Ag₁₀Pb₃S₂F₄ (I4/mmm); r²SCAN; unit-cell volume (38 atoms): 686.7 Å³; volume per atom: 18.07 Å³
InGa₂Al₂As₅ (Cm); GGA-PBE; unit-cell volume: 495.8 Å³; number of formula units Z: 2